* KEuF4 [#62]: r2SCAN saturation magnetisation μ_0M_s 0.80 T
* Ni2IrSi [#123]: r2SCAN saturation magnetisation μ_0M_s 0.20 T, spin polarisation P(EF) -2 %
* Rb3Mn2Br8 [#166]: r2SCAN+U+rVV10 saturation magnetisation μ_0M_s 0.23 T, spin polarisation P(EF) 100 %
* Ti2Te3 [#11]: r2SCAN+rVV10 saturation magnetisation μ_0M_s 0.18 T, spin polarisation P(EF) 86 %
* YMoO3 [#62]: r2SCAN+U saturation magnetisation μ_0M_s 0.00 T, lowest energy among non-FM spin configurations, referenced to FM -59 meV per magnetic atom
* La5In3S [#2]: r2SCAN saturation magnetisation μ_0M_s 0.027 T, spin polarisation P(EF) 10 %
* SrNiZn2Ga [#123]: r2SCAN saturation magnetisation μ_0M_s 0.025 T, spin polarisation P(EF) 14 %
* Sr3Fe2PtO9 [#164]: r2SCAN+U saturation magnetisation μ_0M_s 0.64 T, spin polarisation P(EF) -67 %
* Fe2PdBr6Cl2 [#147]: r2SCAN+U+rVV10 saturation magnetisation μ_0M_s 0.28 T
* Na2CrTi3(PO4)6 [#1]: r2SCAN+U saturation magnetisation μ_0M_s 0.052 T
* RbTl2CrBr6 [#148]: r2SCAN+U+rVV10 saturation magnetisation μ_0M_s 0.10 T
* Ca2MnNpO6 [#148]: r2SCAN+U saturation magnetisation μ_0M_s 0.53 T
* NiRh6Cu [#12]: r2SCAN saturation magnetisation μ_0M_s 0.23 T, spin polarisation P(EF) -25 %
* NaNiAl3Cl12 [#14]: r2SCAN+U+rVV10 saturation magnetisation μ_0M_s 0.052 T
* CeTa2VO8 [#12]: r2SCAN+U saturation magnetisation μ_0M_s 0.23 T
* Cs4NaCd3F12 [#229]: r2SCAN saturation magnetisation μ_0M_s 0.033 T, spin polarisation P(EF) -100 %